With r2SCAN+rVV10, we obtain for amorphous Ti40La34Al26 oxide (remark: a learned potential made the glass) a vibrational entropy at 300 K of 2.31 k_B per atom and a zero-point energy of 71.3 meV/atom.
Calculations on amorphous SbTeSe (atomic ratio Sb:Te:Se = 49:29:22) with r2SCAN+rVV10 (remark: a learned potential made the glass) yield a vibrational entropy at 300 K of 5.83 k_B per atom and a zero-point energy of 18.5 meV/atom.